Rh7IrAl8 intermetallic [#160] by derived from r2SCAN and from the RPA on formation and cohesion (on r2SCAN's orbitals) => heat of formation per volume by the RPA 9.73 kJ/cm³